{"formula": "Ta2BC", "sg": "#63", "xc": "r²SCAN", "ρ [g cm⁻³]": 14.11, "formation energy ΔEcp relative to the most competing phases [meV/atom]": 46, "cohesive energy of the solid [eV/atom]": 8.17, "N(EF) [per eV per atom]": 0.33}
{"formula": "intermetallic Ir2Be", "sg": "#166", "xc": "optB86b-vdW", "ρ [g cm⁻³]": 17.33, "formation energy ΔEcp relative to the most competing phases [meV/atom]": 210, "N(EF) [per eV per atom]": 0.60}